First-principles data

crystal  space group  method  result
Li2TiO3  Cmc21  r2SCAN+U  unit-cell volume 265.2 Å³; number of formula units Z 4; volume per atom 11.05 Å³
BeWO₄  F-43m  r²SCAN  unit-cell volume 476.4 Å³; number of atoms in the cell 24